- Sc₄SeS₂ in Cmcm: r2SCAN+rVV10 volume of the conventional unit cell (Z = 4) 531.4 Å³
- Cu₃La₄Ge in Pmm2: HSE06 volume of the conventional unit cell 208.4 Å³, number of atoms in the cell 8